DFT results

Compound; Symmetry; Theory; Remark; Result
Ba8Sr8Ca7GdMo8O47N; P1; DFT (r2SCAN); -; "volume of the unit cell 1150 Å³; number of formula units Z 1"
BeAl2Sn2N4; P21; r2SCAN+rVV10; -; "volume of the unit cell (18 atoms) 231.3 Å³; volume per atom 12.85 Å³"
HfZrC2; R-3m; DFT (r2SCAN); -; "volume of the conventional unit cell (hexagonal axes) 153.4 Å³; number of formula units Z 3"
AlN (aluminium nitride); -; PET-OMAD-S (machine-learned potential); -; conventional cell volume (Z = 2) 41.86 Å³
GeC3; Imm2; GFN1-xTB (tight binding); -; "unit-cell volume 140.7 Å³; number of atoms in the cell 16; volume per atom 8.794 Å³"
TlGa2P3; I-4m2; r2SCAN+D3(BJ); -; "volume of the unit cell 267.9 Å³; number of atoms in the cell 12; volume per atom 22.32 Å³"
Cs2MgP2O6; R-3m; r2SCAN+rVV10; -; "conventional cell volume (hexagonal axes) 477.5 Å³; number of formula units Z 3; volume per atom 14.47 Å³"
CoPt; Cmcm; DFT (r2SCAN); -; unit-cell volume (Z = 4) 106.6 Å³
Cs2PbSnBr6; P4/mmm; DFT-PBEsol; -; unit cell volume (Z = 1) 394.7 Å³
InPN2; P3m1; SevenNet-l3i5 (machine-learned potential); doubtful: it relaxed to a cell whose proportions differ from the given one's by over 8%; cell volume (4 atoms) 57.68 Å³
fcc rhenium; -; DFT (r2SCAN); -; "volume of the unit cell (4 atoms) 59.03 Å³; volume per atom 14.76 Å³"
Bi2SbTe4; Imma; PET-OMat-S (machine-learned potential); -; "cell volume 1008 Å³; number of atoms in the cell 28"
CsKSn2F6; R3; r2SCAN+rVV10; -; "volume of the unit cell (hexagonal axes) 623.1 Å³; number of formula units Z 3; volume per atom 20.77 Å³"
Nb36PtSi23; Pmm2; DFT (r2SCAN); -; cell volume (Z = 1) 957.0 Å³
Hf2NbAs; P4/mmm; DFT-PBEsol; -; "volume of the unit cell (Z = 1) 73.42 Å³; volume per atom 18.36 Å³"
PdZn3; Cmcm; r2SCAN+SOC; -; "volume of the unit cell (16 atoms) 223.5 Å³; volume per atom 13.97 Å³"